Computed values

Q: What does r2SCAN+rVV10 give for I4/m Zr5Te4(100) on P-4m2 Ga2AsP(100) [zincblende (110)]?
A: The shortest interatomic distance across the interface is 2.68 Å and the interface dipole (ID) is -0.64 eV.

Task: estimate the r2SCAN meta-GGA result for VCr2Mn (I4/mmm, #139).
Answer: reflectivity at 450 nm 52 %, reflectivity at 550 nm 58 %, reflectivity at 633 nm 55 % and reflectivity at 650 nm 54 %